DFT results

formula, symmetry, system, theory, result
GaS, "P-6m2, #187", "2D sheet, 1 monolayer", LDA, cleavage energy 0.17 J m⁻²
AgRb2F4, "I4/mmm, #139", -, HSE06, computed direct band gap 1.35 eV
BaSi2B2O8, "P-3c1, #165", -, PBEsol, crystallographic density D_x 3.62 g/cm3
Ga3SbAs2, "P3m1, #156", -, PBE, mean atomic volume 25.8 Å³/atom
Mg4HgO5, R-3m, -, PBEsol, computed E_g (direct) 1.248 eV
K3BN2, "Pnnm, #58", -, HSE06, computed direct band gap 3.07 eV
YScN2, "R3m, #160", cell parameters taken from ScInN2, PBE, electron effective mass m* 0.95 m_0
GaAuAg2F6, "P21/c, #14", -, r²SCAN+rVV10, bulk elastic modulus 50 GPa